First-principles data

r²SCAN+U predicts that trigonal MnAs2O6 (P-31m, no. 162) has an energy offset ΔE to the next same-spin valence band of 0.01 eV.
r²SCAN with HSE06's shift gives non-crystalline ITZO (In:Zn:Sn = 61:30:9) (remark: a learned potential made the glass) a n (λ = 633 nm) of 2.147.